Simulation summary

V2O5 (Cc), N on O's site, site 4a at 0.33 0.5 0.32, in the growth that favours it most by r²SCAN with HSE06 band edges (remark: further charges may be stable) -> formation energy with Fermi level at valence band top (charge +1) 2.27 eV, formation energy with Fermi level at valence band top (charge 0) 4.58 eV, formation energy with Fermi level at valence band top (charge -1) 6.14 eV
CaTe₂ (Pa-3, no. 205), F-for-Te substitution (FTe), in the growth that favours it most by r²SCAN+rVV10 with HSE06 band edges -> formation energy with Fermi level at valence band top (charge +1) 1.09 eV, formation energy with Fermi level at valence band top (charge 0) 2.04 eV, formation energy with Fermi level at valence band top (charge -1) 2.21 eV
ScInB₂O₆ (R-3, no. 148), Zr-for-Sc substitution (ZrSc), in the growth that favours it most by r²SCAN with HSE06 band edges (remark: further charges may be stable) -> formation energy with Fermi level at valence band top (charge +1) -3.14 eV
BaSiN₂ (Cmce, no. 64), K-for-Ba substitution (KBa), in the growth that favours it most by r²SCAN with HSE06 band edges (remark: further charges may be stable) -> formation energy with Fermi level at valence band top (charge 0) 1.41 eV, formation energy with Fermi level at valence band top (charge -1) 1.76 eV
Cu₂SiS₃ (Cmc2₁, no. 36), Mn-for-Cu substitution (MnCu), in the growth that favours it most by r²SCAN with HSE06 band edges (remark: further charges may be stable) -> formation energy with Fermi level at valence band top (charge 0) 1.51 eV
SrCa3Ge2 (Pmc21), B on Ge's site, site 2a at 0 0.36 0.76, in the growth that favours it most by r²SCAN with HSE06 band edges -> formation energy with Fermi level at valence band top (charge +1) 1.82 eV, formation energy with Fermi level at valence band top (charge 0) 1.87 eV, formation energy with Fermi level at valence band top (charge -1) 2.36 eV
CoPSe (Pbca, no. 61), Sb-for-Se substitution (SbSe), in the growth that favours it most by r²SCAN with HSE06 band edges (remark: further charges may be stable) -> formation energy with Fermi level at valence band top (charge 0) 1.66 eV, formation energy with Fermi level at valence band top (charge -1) 1.67 eV
ZnMg₃O₄ (Cm, no. 8), Zn-on-Mg antisite defect (ZnMg), site 2a at 0.5 0 0.5, in the growth that favours it most by r²SCAN with HSE06 band edges (remark: Its formation energy is below zero at every Fermi level, so either the crystal takes up this defect in bulk, or a competing phase that would limit it isn't listed) -> formation energy with Fermi level at valence band top (charge 0) -0.15 eV
Cu₁₀Te₄S₁₃ (Cm, no. 8), Mg-for-Cu substitution (MgCu), site 4b at 0.21 0.25 0.5, in the growth that favours it most by r²SCAN with HSE06 band edges (remark: further charges may be stable) -> formation energy with Fermi level at valence band top (charge +1) 0.07 eV, formation energy with Fermi level at valence band top (charge 0) 1.25 eV, formation energy with Fermi level at valence band top (charge -1) 2.60 eV
Bi4Ta2O11 (P-1), Ta on Bi's site, site 2i at 0.25 0.87 0.02, in the growth that favours it most by r²SCAN with HSE06 band edges (remark: further charges may be stable) -> formation energy with Fermi level at valence band top (charge +2) -3.26 eV, formation energy with Fermi level at valence band top (charge 0) 3.04 eV
Hg6Si2O7 (C2/m), interstitial H, in equilibrium with the phases into which the crystal would decompose by r²SCAN with HSE06 band edges (remark: further charges may be stable) -> formation energy with Fermi level at valence band top (charge +1) -0.49 eV, formation energy with Fermi level at valence band top (charge 0) 1.81 eV
MgTeO₄ (P2/c, no. 13), Mg-on-Te antisite defect (MgTe), in equilibrium with the phases into which the crystal would decompose by r²SCAN with HSE06 band edges (remark: further charges may be stable) -> formation energy with Fermi level at valence band top (charge 0) 6.68 eV, formation energy with Fermi level at valence band top (charge -1) 8.17 eV, formation energy with Fermi level at valence band top (charge -2) 10.36 eV, formation energy with Fermi level at valence band top (charge -3) 14.11 eV, formation energy with Fermi level at valence band top (charge -4) 18.48 eV
ScSbSe₃ (R3m, no. 160), vacancy on the Sb sublattice (VSb), in the growth that favours it most by r²SCAN+rVV10 with HSE06 band edges (remark: further charges may be stable) -> formation energy with Fermi level at valence band top (charge 0) 0.05 eV, formation energy with Fermi level at valence band top (charge -1) 0.06 eV, formation energy with Fermi level at valence band top (charge -2) 0.10 eV, formation energy with Fermi level at valence band top (charge -3) 0.19 eV
SrTeO₄ (Pbcn, no. 60), F-for-O substitution (FO), site 8d at 0.21 0.33 0.13, in the growth that favours it most by r²SCAN with HSE06 band edges -> formation energy with Fermi level at valence band top (charge +1) -1.74 eV, formation energy with Fermi level at valence band top (charge 0) 1.45 eV, formation energy with Fermi level at valence band top (charge -1) 4.09 eV
SrAs₂O₆ (P-31m, no. 162), Sr self-interstitial (Srᵢ), in the growth that favours it most by r²SCAN with HSE06 band edges (remark: further charges may be stable) -> formation energy with Fermi level at valence band top (charge +2) -1.78 eV, formation energy with Fermi level at valence band top (charge +1) 2.39 eV, formation energy with Fermi level at valence band top (charge 0) 5.85 eV
CuMgAs (P4/nmm, no. 129), Cu self-interstitial (Cuᵢ), in the growth that favours it most by r²SCAN with HSE06 band edges -> formation energy with Fermi level at valence band top (charge +1) 1.46 eV, formation energy with Fermi level at valence band top (charge 0) 1.68 eV